Calculated properties

[DFT (LDA)] Hg7SeSTe5 in Cm: volume of the unit cell (28 atoms) = 878.6 Å³
[DFT (LDA)] Ga1 Ru2 V1 in #123: conventional cell volume = 51.65 Å³, number of formula units Z = 1, volume per atom = 12.91 Å³
[DFT-HSE06] Pt8 Ta1 V1 in #65: unit cell volume = 302.2 Å³, number of atoms in the cell = 20, volume per atom = 15.11 Å³
[PET-OMat-S (machine-learned potential)] Cu1 Ni3 in #139: unit-cell volume (8 atoms) = 87.73 Å³
[DFT (LDA)] BaCaRuAlO6 in F-43m (remark: not the ground state; doubtful): unit-cell volume (40 atoms) = 446.8 Å³
[DFT-PBEsol] chalcopyrite silver thioaluminate in #122: volume of the unit cell = 330.7 Å³, number of atoms in the cell = 16
[r2SCAN+rVV10] C8H15N5O8 in P-1: volume of the conventional unit cell = 593.3 Å³, number of atoms in the cell = 72
[DFT-r2SCAN] C2 N1 Ta1 Tc1 W1 in #38: cell volume = 371.5 Å³, number of formula units Z = 6
[BEEF-vdW] Ir5 Mo1 in #65: cell volume = 177.3 Å³, number of atoms in the cell = 12
[DFT-r2SCAN] Al4 Co3 Pt1 in #123: unit-cell volume (Z = 1) = 96.27 Å³
[r2SCAN+D3(BJ)-ATM] NbAlRu in Pmma: cell volume (24 atoms) = 368.6 Å³
[DFT-r2SCAN] TiCu4In in F-43m: conventional cell volume (Z = 4) = 331.9 Å³
[DFT-HSE06] FrAgSnCl2F4 in C2: unit-cell volume (Z = 2) = 480.4 Å³
[DFT-PBE] As1 Li2 O6 Ta1 in #146: unit cell volume (hexagonal axes, Z = 3) = 294.7 Å³
[MACE-MPA-0 (machine-learned potential)] CoPtAl2 in P3m1: unit cell volume (12 atoms) = 171.1 Å³, volume per atom = 14.26 Å³
[MACE-MPA-0 (machine-learned potential)] Ga2 N7 Sc3 Y2 in #160: unit cell volume (hexagonal axes) = 497.9 Å³, number of formula units Z = 3
[HSEsol] C1 Ti3 Tl1 in #221: volume of the conventional unit cell = 73.41 Å³, number of formula units Z = 1
[vdW-DF2] A15 Cr3Ga in #223: unit cell volume = 102.4 Å³, number of formula units Z = 2, volume per atom = 12.80 Å³
[GFN1-xTB (tight binding)] Ge5 Si3 in #156: unit cell volume = 187.4 Å³, number of atoms in the cell = 8
[DFT-PBEsol] Al1 Pt1 Sn1 in #216: volume of the unit cell = 232.8 Å³, number of formula units Z = 4
[DFT-r2SCAN] Ag3In in P63/mmc: unit cell volume = 146.7 Å³, number of formula units Z = 2
[DFT-r2SCAN] Cu1 Ge1 In1 Se4 in #5: unit cell volume (Z = 2) = 360.4 Å³
[DFT-r2SCAN] Mo1 Nb4 in #87: volume of the conventional unit cell (10 atoms) = 174.8 Å³
[DFT-HSE06] Cd3WN4 in Pmn21: cell volume V = 244.3 Å³, number of formula units Z = 2, volume per atom = 15.27 Å³